| Formula | Space group | System | Functional | Remark | Result |
|---|---|---|---|---|---|
| TaMoS3Te | #156 | (0001) in-plane biaxial strain of +2%, no out-of-plane cell relaxation | rVV10 | doubtful: two programs disagree under rVV10 | density of states N(E) averaged over approximately E_F ± 0.2 eV 0.488 states/eV per atom |
| AgGaGe2Se6 | #9 | - | r²SCAN+rVV10 | - | average QTAIM atomic volume of Ag 24.1 Å^3; average QTAIM atomic volume of Ga 14.1 Å^3; average QTAIM atomic volume of Ge 15.1 Å^3; average QTAIM atomic volume of Se 32.3 Å^3 |